Simulation summary

crystal	space group	lab value	theory	result
chalcocyanite (copper sulphate)	-	-	DFT-LDA	ion-clamped dielectric constant 11.8
KO3PdPr	C2/m	-	hybrid DFT (HSE06)	ion-clamped dielectric constant 4.38; index of refraction 2.09; refractive index anisotropy (Δn) 0.329; sub-gap reflectivity R 0.125; clamped-ion polarisability 12.0 Å³ per formula unit
α-Ba2F8Zr	-	-	DFT (r2SCAN)	ion-clamped dielectric constant 2.52; ionic permittivity 7.82; index of refraction 1.59; refractive index anisotropy (Δn) 0.027; sub-gap reflectivity R 0.051; clamped-ion polarisability 13.0 Å³ per formula unit
NASICON-type LTP	-	-	DFT (r2SCAN)	ion-clamped dielectric constant 3.58; ionic permittivity 11.5; index of refraction 1.89; refractive index anisotropy (Δn) 0.033; sub-gap reflectivity R 0.095; clamped-ion polarisability 24.2 Å³ per formula unit
TiSi2O6	C2/c	-	DFT (r2SCAN)	ion-clamped dielectric constant 3.39; ionic permittivity 5.42; index of refraction 1.84; refractive index anisotropy (Δn) 0.076; sub-gap reflectivity R 0.088; clamped-ion polarisability 11.1 Å³ per formula unit
BaAgAsSe3	C2/m	-	hybrid DFT (HSE06)	ion-clamped dielectric constant 7.11; index of refraction 2.67; refractive index anisotropy (Δn) 0.254; sub-gap reflectivity R 0.207; clamped-ion polarisability 26.8 Å³ per formula unit
Bi2CaO6Zr	R3	-	DFT (r2SCAN)	ion-clamped dielectric constant 5.07; ionic permittivity 26.4; index of refraction 2.25; refractive index anisotropy (Δn) 0.067; sub-gap reflectivity R 0.148; clamped-ion polarisability 20.8 Å³ per formula unit
manganese(IV) oxide	P4_2/m	MnO2 (phase not stated): refractive index 2.4	r2SCAN+U and HSE06	ion-clamped dielectric constant 5.09; ionic permittivity 5.46; index of refraction 2.26; refractive index anisotropy (Δn) 0.387; sub-gap reflectivity R 0.149; clamped-ion polarisability 5.74 Å³ per formula unit
CuGeInS4	I-4	-	hybrid DFT (HSE06)	ion-clamped dielectric constant 5.90; index of refraction 2.43; refractive index anisotropy (Δn) 0.020; sub-gap reflectivity R 0.174; clamped-ion polarisability 23.2 Å³ per formula unit
BiSc3(BO3)4	R32	-	hybrid DFT (HSE06)	ion-clamped dielectric constant 3.61; index of refraction 1.90; refractive index anisotropy (Δn) 0.087; sub-gap reflectivity R 0.096; clamped-ion polarisability 24.4 Å³ per formula unit
AsAuO4	C2/c	-	DFT (r2SCAN)	ion-clamped dielectric constant 3.97; ionic permittivity 1.97; index of refraction 1.99; refractive index anisotropy (Δn) 0.283; sub-gap reflectivity R 0.110; clamped-ion polarisability 10.9 Å³ per formula unit
tetragonal barium tungsten oxide	-	-	B3LYP	ion-clamped dielectric constant 3.07; min. optical phonon freq. (Γ point) 67 cm-1; highest zone-centre phonon wavenumber with the longitudinal-optical (LO) correction 937 cm-1